Simulation summary

When SrCaPrSbO6 [P-1, No. 2] is calculated with r2SCAN with the gap of HSE06, with independent particles, the k (film, λ = 193 nm) is 0.30 and the n_film(193 nm) is 2.54.
When Sr3Ga2O6 [I4/mmm, No. 139] is calculated with r2SCAN with the gap of HSE06, with independent particles, the k (film, λ = 193 nm) is 0.29 and the n_film(193 nm) is 2.14.
When Na2PdS2 [Cmc21] is calculated with r2SCAN with the gap of HSE06, with independent particles, the k (film, λ = 193 nm) is 1.52 and the n_film(193 nm) is 1.90.